With r2SCAN, we obtain for Lu₂Ni₃MnGe₄ (P-4m2) (remark: doubtful) a volume of the conventional unit cell (Z = 1) of 157.8 Å³.
With MACE-MPA-0 (machine-learned potential), we obtain for Ag₄CuNiGe₂ (Pmm2) a volume of the conventional unit cell (8 atoms) of 128.8 Å³.
With PBEsol, we obtain for Au₂CaSiSe₂Te₂ (C2) a volume of the conventional unit cell (Z = 2) of 412.3 Å³.
With PBEsol, we obtain for double perovskite Ba2MnWO6 (Fm-3m) a volume of the conventional unit cell of 546.5 Å³, a number of atoms in the cell of 40 and a volume per atom of 13.66 Å³.
With r2SCAN, we obtain for modderite (cobalt arsenide) a volume of the conventional unit cell (Z = 4) of 105.7 Å³.
Calculations on VCoAg (Imm2) with PBE (remark: doubtful) yield a volume of the conventional unit cell (6 atoms) of 83.68 Å³.
With PBEsol, we obtain for americium dibromide (P2₁/c) (remark: doubtful) a volume of the conventional unit cell (Z = 4) of 366.1 Å³.
With r²SCAN+rVV10, we obtain for PbSn2Br6 (C2/m) a volume of the conventional unit cell of 571.3 Å³ and a number of atoms in the cell of 18.